| crystal | symmetry | functional | AFQMC correction to the cohesive energy [eV per atom] |
|---|---|---|---|
| HgCdO₂ | R3̄m | AFQMC on cohesion (against r²SCAN+rVV10) | -0.19 |
| CaAgPO₄ | Cmcm | AFQMC on cohesion (against r²SCAN) | -0.05 |
| PbMgO₃ | R3̄ | AFQMC on cohesion (against r²SCAN) | 0.11 |